DFT results

Formula  Space group  Functional  Electron effective mass along the b axis [m_e]  m_e*[100] [m_e]  Electron effective mass along the c axis [m_e]
KBeP  Pnma  r²SCAN  0.65  1.8  15